Q: What does r²SCAN+rVV10 give for CoPt3O8 (space group R-3m)?
A: The field gradient Vzz (Co) is 8.08 ×10²¹ V/m², the field gradient's asymmetry (Co) is 0.00, the quadrupole coupling size (Co) is 82.1 MHz and the highest NQR line (Co) is 17.6 MHz.

Q: What does r2SCAN meta-GGA give for Al$_{4}$Ag$_{8}$La(100) (space group I4/mmm) (half a plane of Ag termination above LaAg$_{4}$)?
A: The work function is 3.70 eV.

Q: What does r²SCAN+U give for InGeWO6 (space group P42nm)?
A: The mean Bader charge (In) is 2.04 e, the mean Bader charge (Ge) is 2.55 e, the mean Bader charge (W) is 2.92 e and the mean Bader charge (O) is -1.25 e.

Q: What does r2SCAN meta-GGA give for MgMnCu4Ga2 (space group P4/mmm) (remark: metallic, and in good metals electrons carry most of the heat)?
A: The bulk over shear modulus is 2.80, the longitudinal sound speed is 4.77 km/s, the transverse sound speed is 2.35 km/s, the mean sound speed is 2.64 km/s, the Debye temperature is 331 K and the minimum lattice thermal conductivity is 0.93 W/(m K).

Q: What does DFT (PBEsol) give for Ti$_{2}$GeN (space group P6$_{3}$/mmc)?
A: The energy of formation is -1.36 eV/atom.

Task: estimate the DFT (PBEsol) result for BiSrCs (space group P4/nmm) (under 3 GPa pressure).
Answer: volume 41.7 Å³/atom

Q: What does r²SCAN+rVV10 give for ordered Ba$_{1.5}$Ca$_{0.5}$Pd (space group C2/m)?
A: The plasma frequency is 1.71 eV, the rms Fermi velocity is 3.26 ×10⁵ m/s, the resistivity times mean free path is 58.2 ×10⁻¹⁶ Ω m², the lowest plasma frequency is 1.58 eV, the highest plasma frequency is 1.81 eV and the resistivity times mean free path along best axis is 55.3 ×10⁻¹⁶ Ω m².

Task: estimate the r2SCAN meta-GGA result for PdIr$_{3}$La$_{2}$Sb$_{4}$ (space group P$\bar{4}$m2).
Answer: mean Bader basin volume (La) 22.3 Å³, mean Bader basin volume (Ir) 24.2 Å³, mean Bader basin volume (Pd) 20.1 Å³ and mean Bader basin volume (Sb) 21.1 Å³

Task: estimate the r2SCAN meta-GGA result for AuPd$_{2}$Ba$_{5}$ (space group I4/mcm).
Answer: permittivity at 633 nm (ε1) -6.6 and permittivity at 633 nm (ε2) 12

Q: What does r2SCAN meta-GGA give for a sheet of Ga3TeSeS (remark: doubtful)?
A: The electron affinity is 3.60 eV.

Task: estimate the HSE06 hybrid DFT result for CB electrons in zircon-type terbium vanadate.
Answer: Seebeck coefficient at 600 K (doping 1e+18 per cm³) -597 μV/K, Seebeck coefficient at 600 K (doping 1e+19 per cm³) -399 μV/K, Seebeck coefficient at 600 K (doping 1e+20 per cm³) -209 μV/K and Seebeck coefficient at 600 K (doping 1e+21 per cm³) -68 μV/K

Task: estimate the r²SCAN with HSE06's shift result for non-crystalline La$_{0.57}$Hf$_{0.35}$Al$_{0.08}$O$_{1.675}$ (remark: a learned potential made the glass).
Answer: computed Tauc gap 5.47 eV and refractive index at 633 nm 2.030

Q: What does revTPSS give for LaFe4Sb12 (space group Im-3)?
A: The net moment is 0.06 μB/atom.

Q: What does DFT (PBEsol) give for ordered BaMg$_{0.5}$Cd$_{1.5}$Ge$_{2}$ (space group C222) (-0.5% equibiaxial strain in (001))?
A: The lowest optical phonon at the zone centre (negative if imaginary) is 32.12 cm⁻¹.

Q: What does r²SCAN+rVV10 give for Bi$_{4}$La$_{5}$Se (space group Immm)?
A: The mean Bader basin volume (La) is 25.0 Å³, the mean Bader basin volume (Bi) is 46.3 Å³ and the mean Bader basin volume (Se) is 37.3 Å³.

Task: estimate the r2SCAN meta-GGA result for Pd$_{2}$Zr$_{3}$ (space group P4/mbm).
Answer: plasma frequency 2.54 eV, rms Fermi velocity 2.29 ×10⁵ m/s, resistivity times mean free path 19.5 ×10⁻¹⁶ Ω m², lowest plasma frequency 2.28 eV, highest plasma frequency 2.99 eV and resistivity times mean free path along best axis 14.0 ×10⁻¹⁶ Ω m²

Task: estimate the r2SCAN meta-GGA result for Co2HfSi2 (space group I4/mmm) (+1.5% biaxial strain in the (100) plane, other dimensions held).
Answer: lowest optical phonon at the zone centre (negative if imaginary) 132.4 cm⁻¹

Task: estimate the r²SCAN+rVV10 result for SnLa$_{6}$As$_{2}$Se$_{3}$ (space group C2/m).
Answer: unscreened plasma energy of free electrons 3.32 eV, least unscreened plasma energy over polarisations 3.24 eV, lowest plasmon 11.64 eV, sunlight absorbed by an opaque piece 66 %, daylight through a 10 nm film 56 % and width of hyperbolic range 0.00 eV

Q: What does r2SCAN meta-GGA give for Ta$_{3}$Bi$_{2}$BaCsO$_{12}$ (space group R$\bar{3}$m)?
A: The shear modulus is 32 GPa and the Young's modulus is 79 GPa.

Q: What does HSE06 hybrid DFT give for an In$_{\mathrm{Cu}}$ center in ordered CuInSe$_{0.5}$S$_{1.5}$ (space group C2) (remark: further charges may be stable)?
A: The transition level above valence band (+2/+1) is 1.04 eV, the transition level below conduction band (+2/+1) is 0.04 eV, the transition level above valence band (+1/0) is 1.08 eV and the transition level below conduction band (+1/0) is 0.01 eV.

Q: What does r2SCAN meta-GGA give for Ba4InTaO8 (space group Cmmm) (at 300 K)?
A: The frequency below which heat is carried (50%) is 51 cm-1 and the frequency below which heat is carried (90%) is 255 cm-1.

Task: estimate the r2SCAN meta-GGA result for strontium metaniobate (space group C2/m).
Answer: isochoric specific heat at 298 K 0.462 J/(g K)

Task: estimate the r²SCAN with HSE06 band edges result for a Vac$_{\mathrm{P}}$ center in RuP$_{3}$ (space group P$\bar{1}$) (2i site at (0.16, 0.78, 0.34)) (remark: further charges may be stable).
Answer: transition level above valence band (+1/0) 1.02 eV, transition level below conduction band (+1/0) 0.91 eV, transition level above valence band (0/-1) 1.26 eV, transition level below conduction band (0/-1) 0.66 eV, transition level above valence band (-1/-2) 1.62 eV and transition level below conduction band (-1/-2) 0.31 eV

Q: What does r²SCANh give for GaAl$_{2}$Cd$_{3}$Sb$_{3}$Te$_{3}$ (space group Cm)?
A: The computed band gap is 1.50 eV.

Q: What does r²SCAN+rVV10 with HSE06 band edges give for R-3m BaTiF6(01-12) on R-3c GaF3(10-14)?
A: The valence offset (film less substrate) is 1.26 eV and the conduction offset (film less substrate) is 0.13 eV.

Task: estimate the HSE06 hybrid DFT result for Ba5ZrN4F2 (space group Amm2).
Answer: computed least direct gap 1.84 eV and computed band gap with spin-orbit coupling 1.80 eV

Q: What does r²SCAN+rVV10 with HSE06 band edges give for Im-3m Mo(110) on P42/mbc SeO2(100) (remark: this method failed a lab check: a barrier's change between two metals on one substrate)?
A: The electron barrier is 2.56 eV and the hole barrier is 2.45 eV.

Q: What does r2SCAN meta-GGA give for ZrCoC (space group P-62m)?
A: The nearest neighbours (Co–C) is 2.18 Å and the nearest neighbours (Zr–C) is 2.45 Å.

Task: estimate the r2SCAN meta-GGA result for InCu$_{2}$TlS$_{4}$ (space group I$\bar{4}$).
Answer: energy of formation -0.48 eV/atom

Task: estimate the Boltzmann equation in r²SCAN result for Fe$_{2}$ZnPb$_{3}$Ag$_{6}$S$_{12}$ (space group I$\bar{4}$).
Answer: mean width of the phonons, as a share of their frequency, at 300 K by the Boltzmann equation in r2SCAN 4.92 %

Task: estimate the r2SCAN meta-GGA result for Mn$_{2}$V$_{6}$Ti (space group C2/m).
Answer: reflectance (450 nm) 57 %, reflectance (550 nm) 61 %, reflectance (633 nm) 60 % and reflectance (650 nm) 60 %

Q: What does r2SCAN meta-GGA give for CmC$_{6}$ (space group Cmcm)?
A: The energy of formation is -0.02 eV/atom.